KLaS$_2$ (R$\bar{3}$m, rhombohedral), interstitial La by HSE06 -> double donor level (+2/+1) above E$_v$ 2.88 eV, double donor level (+2/+1) below E$_c$ 0.61 eV